Al3CoTa4 [Cm] by r2SCAN meta-GGA => volume 16.3 Å³ per atom
GeMo [P2_13] by r2SCAN meta-GGA => volume 15.3 Å³ per atom
Be2PtS3 [P-4m2] by HSE06 hybrid DFT => volume 15.8 Å³ per atom
CuGeBi [F-43m] by DFT (PBEsol) => volume 21.2 Å³ per atom